Calculated properties

* marcasite-type ruthenium diantimonide: r2SCAN+rVV10 net magnetic moment 0.00 μB per formula unit